Formula; Symmetry; Case; Functional; Remark; Result
rhombohedral TiMoC₂; R3̄m; (101̄1) face, outermost layer a half layer of Ti, subsurface C; DFT-r2SCAN; -; surface relaxation Δz of the outer Ti atoms (relative to the slab center, outward positive) -0.15 angstrom
Co5Pd; P4/mmm; -1.5% biaxial strain in the (110) plane; DFT-PBEsol; doubtful; strain energy 4.903 meV atom⁻¹
CuInGeSe4; I-4; -; r²SCAN+rVV10; -; "zz component of the Cu electric-field-gradient tensor in its principal axis system 0.105 ×10²¹ V/m²; electric field gradient asymmetry η at the copper nucleus 0.00; Cu quadrupolar coupling constant CQ (absolute value) 0.558 MHz; highest NQR transition frequency for Cu 0.279 MHz; zz component of the In electric-field-gradient tensor in its principal axis system 0.56 ×10²¹ V/m²; electric field gradient asymmetry η at the indium nucleus 0.00"
Sc2Mn3Co; C2/m; -; DFT-r2SCAN; -; total magnetic moment per atom 0.39 μ_B/atom